rhombohedral CsNa2P (space group R3m, No. 160) by MACE-MPA-0 (machine-learned potential) → isotropic shear modulus μ (Hill approximation) 10.53 GPa, VRH-averaged elastic modulus E 26.11 GPa, C11 43.97 GPa, C12 9.57 GPa, C13 4.16 GPa, C33 30.23 GPa